Calculated properties

trigonal ZrSi₂C₃ [No. 156] / DFT (PBEsol) / conventional cell volume 146.8 Å³ / number of formula units Z 2
orthorhombic Nb₂ZrTaW₄Si₄ [No. 38] / optB88-vdW / unit cell volume 380.8 Å³ / number of formula units Z 2
orthorhombic BaScCuTe₃ [No. 63] / DFT (PBEsol) / unit-cell volume 673.8 Å³ / number of atoms in the cell 24
rhombohedral In₄AlAsP₄ [No. 160] / SOGGA / volume of the unit cell (hexagonal axes) 738.9 Å³ / number of formula units Z 3
Na2Mg(PO4)F [Pbcn] / DFT (r2SCAN) / cell volume 827.3 Å³ / number of formula units Z 8
tetragonal PtS [No. 131] / DFT (PBEsol) / cell volume 73.07 Å³ / number of atoms in the cell 4
Sr2GaSi3 [Pmm2] / DFT (PBEsol) / cell volume V (Z = 1) 134.9 Å³
monoclinic In₄GaSb₂As₃ [No. 8] / MACE-MPA-0 (machine-learned potential) / unit cell volume 619.0 Å³ / number of formula units Z 2
orthorhombic InBN₂ [No. 31] / DFT (PBEsol) / conventional cell volume (8 atoms) 78.48 Å³
monoclinic Al₄TeSeS₂ [No. 6] / DFT (PBEsol) / unit cell volume (8 atoms) 207.2 Å³ / volume per atom 25.90 Å³
MgPdAl [P4/nmm] / DFT (r2SCAN) / conventional cell volume (Z = 2) 104.5 Å³
triclinic CsKIn₂O₂ [No. 1] / DFT (PBEsol) / unit-cell volume (6 atoms) 149.7 Å³ / volume per atom 24.95 Å³